r²SCAN run on LaIrPd [Imma] finished: quadrupole coupling size (Pd) = 204 MHz, highest NQR line (Pd) = 60.9 MHz
r2SCAN+U run on NaSr3UO6 [R-3c] finished: quadrupole coupling size (Sr) = 26.0 MHz, highest NQR line (Sr) = 4.02 MHz, field gradient Vzz (O) = -1.42 ×10²¹ V/m², field gradient's asymmetry (O) = 0.41, quadrupole coupling size (O) = 0.880 MHz, highest NQR line (O) = 0.256 MHz
r²SCAN run on TbCo4B4 [P42/nmc] finished: quadrupole coupling size (B) = 0.565 MHz, highest NQR line (B) = 0.287 MHz
r2SCAN+rVV10 run on CuSbTe [C2/m] finished: quadrupole coupling size (Sb) = 255 MHz, highest NQR line (Sb) = 67.7 MHz, field gradient Vzz (Te) = 39.8 ×10²¹ V/m², field gradient's asymmetry (Te) = 0.33
r2SCAN+rVV10 run on NiV2Te6 [C2/m] finished: quadrupole coupling size (V) = 3.31 MHz, highest NQR line (V) = 0.708 MHz
r²SCAN run on Ba4SrInGa5 [P-6m2] finished: quadrupole coupling size (In) = 51.1 MHz, highest NQR line (In) = 8.52 MHz
r²SCAN run on Mg3Ga2Al [Ibam] finished: quadrupole coupling size (Al) = 1.93 MHz, highest NQR line (Al) = 0.549 MHz
r2SCAN+rVV10 run on SrCrC [P4/nmm] finished: quadrupole coupling size (Cr) = 32.6 MHz, highest NQR line (Cr) = 16.3 MHz, field gradient Vzz (C) = 2.11 ×10²¹ V/m², field gradient's asymmetry (C) = 0.00
r2SCAN+rVV10 run on Ni(ClO4)2 [R-3] finished: quadrupole coupling size (Cl) = 6.71 MHz, highest NQR line (Cl) = 3.35 MHz
r²SCAN run on LaZn2Ga2 [I4/mmm] finished: quadrupole coupling size (Zn) = 10.4 MHz, highest NQR line (Zn) = 3.12 MHz, field gradient Vzz (Ga) = 1.89 ×10²¹ V/m², field gradient's asymmetry (Ga) = 0.00, quadrupole coupling size (Ga) = 7.81 MHz, highest NQR line (Ga) = 3.91 MHz
r2SCAN+U run on Ca2CoZrO6 [P2_1/c] finished: quadrupole coupling size (Co) = 145 MHz, highest NQR line (Co) = 31.0 MHz, field gradient Vzz (Zr) = -1.37 ×10²¹ V/m², field gradient's asymmetry (Zr) = 0.50, quadrupole coupling size (Zr) = 5.81 MHz, highest NQR line (Zr) = 1.67 MHz
r2SCAN+rVV10 run on RbInPaCl6 [P-31c] finished: quadrupole coupling size (In) = 53.6 MHz, highest NQR line (In) = 8.94 MHz, field gradient Vzz (Cl) = 3.85 ×10²¹ V/m², field gradient's asymmetry (Cl) = 0.56, quadrupole coupling size (Cl) = 7.60 MHz, highest NQR line (Cl) = 3.99 MHz
r2SCAN+U run on bandylite (Cu[B(OH)4]Cl) finished: quadrupole coupling size (Cl) = 2.88 MHz, highest NQR line (Cl) = 1.44 MHz
r²SCAN run on ScZr6Zn2 [C2/m] finished: quadrupole coupling size (Zn) = 6.07 MHz, highest NQR line (Zn) = 1.82 MHz
r2SCAN+rVV10 run on NaLiAg2I4 [I-4] finished: quadrupole coupling size (Li) = 0.012 MHz, highest NQR line (Li) = 0.006 MHz, field gradient Vzz (I) = -14.2 ×10²¹ V/m², field gradient's asymmetry (I) = 0.82, quadrupole coupling size (I) = 237 MHz, highest NQR line (I) = 64.4 MHz
r2SCAN+rVV10 run on Rb2VTe2S [P-1] finished: quadrupole coupling size (S) = 3.90 MHz, highest NQR line (S) = 2.12 MHz
r²SCAN run on HfPd14In [P4/mmm] finished: quadrupole coupling size (In) = 18.7 MHz, highest NQR line (In) = 3.12 MHz
r²SCAN run on Ba2CaAg2 [P4/mbm] finished: quadrupole coupling size (Ca) = 0.432 MHz, highest NQR line (Ca) = 0.093 MHz, field gradient Vzz (Ag) = 5.04 ×10²¹ V/m², field gradient's asymmetry (Ag) = 0.04
r²SCAN run on Sr2(OH)2ICl [P3m1] finished: quadrupole coupling size (Cl) = 1.97 MHz, highest NQR line (Cl) = 0.984 MHz
r²SCAN run on double perovskite La2ZnRhO6 finished: quadrupole coupling size (Zn) = 4.23 MHz, highest NQR line (Zn) = 1.17 MHz, field gradient Vzz (Rh) = -16.5 ×10²¹ V/m², field gradient's asymmetry (Rh) = 0.10
r²SCAN run on RbKAgH3 [P2_1/m] finished: quadrupole coupling size (K) = 1.18 MHz, highest NQR line (K) = 0.599 MHz, field gradient Vzz (Ag) = -35.1 ×10²¹ V/m², field gradient's asymmetry (Ag) = 0.03
r²SCAN run on BaScHO2 [P3221] finished: quadrupole coupling size (Sc) = 22.7 MHz, highest NQR line (Sc) = 4.79 MHz, field gradient Vzz (O) = -1.51 ×10²¹ V/m², field gradient's asymmetry (O) = 0.93, quadrupole coupling size (O) = 0.932 MHz, highest NQR line (O) = 0.249 MHz
r2SCAN+rVV10 run on TiSbS4 [P2/m] finished: quadrupole coupling size (Sb) = 38.2 MHz, highest NQR line (Sb) = 10.6 MHz
r²SCAN run on LaRh3As [I4mm] finished: quadrupole coupling size (As) = 65.0 MHz, highest NQR line (As) = 32.5 MHz
r2SCAN+rVV10 run on Rb2ThI5Cl [I4mm] finished: quadrupole coupling size (Th) = 1302 MHz, highest NQR line (Th) = 391 MHz, field gradient Vzz (Cl) = 0.23 ×10²¹ V/m², field gradient's asymmetry (Cl) = 0.00, quadrupole coupling size (Cl) = 0.455 MHz, highest NQR line (Cl) = 0.228 MHz
r²SCAN run on FrLi(NH2)2 [P6222] finished: quadrupole coupling size (H) = 0.269 MHz, highest NQR line (H) = 0.210 MHz
r²SCAN run on Sr2CaPdPt6B2 [R-3m] finished: quadrupole coupling size (Ca) = 3.56 MHz, highest NQR line (Ca) = 0.763 MHz, field gradient Vzz (Pd) = -12.0 ×10²¹ V/m², field gradient's asymmetry (Pd) = 0.00, quadrupole coupling size (Pd) = 191 MHz, highest NQR line (Pd) = 57.3 MHz
r2SCAN+rVV10 run on LaCuSnTeSe2 [Cmcm] finished: quadrupole coupling size (Cu) = 9.83 MHz, highest NQR line (Cu) = 5.44 MHz, field gradient Vzz (Sn) = 2.65 ×10²¹ V/m², field gradient's asymmetry (Sn) = 0.89, field gradient Vzz (Te) = -22.5 ×10²¹ V/m², field gradient's asymmetry (Te) = 0.07
r²SCAN run on Zr2AuAl [P4/mmm] finished: quadrupole coupling size (Al) = 9.62 MHz, highest NQR line (Al) = 2.89 MHz
r2SCAN+U run on SrInUBr6 [P-31c] finished: quadrupole coupling size (In) = 10.4 MHz, highest NQR line (In) = 1.73 MHz, field gradient Vzz (Br) = -8.40 ×10²¹ V/m², field gradient's asymmetry (Br) = 0.64, quadrupole coupling size (Br) = 62.7 MHz, highest NQR line (Br) = 33.4 MHz
r²SCAN run on Li2BaGeS4 [I-42m] finished: quadrupole coupling size (Ba) = 11.7 MHz, highest NQR line (Ba) = 5.83 MHz, field gradient Vzz (Ge) = -0.075 ×10²¹ V/m², field gradient's asymmetry (Ge) = 0.00, quadrupole coupling size (Ge) = 0.355 MHz, highest NQR line (Ge) = 0.059 MHz
r²SCAN run on KIn3Cr2O8(OH)6 [R-3m] finished: quadrupole coupling size (In) = 170 MHz, highest NQR line (In) = 28.3 MHz, field gradient Vzz (Cr) = -0.93 ×10²¹ V/m², field gradient's asymmetry (Cr) = 0.00, quadrupole coupling size (Cr) = 3.37 MHz, highest NQR line (Cr) = 1.69 MHz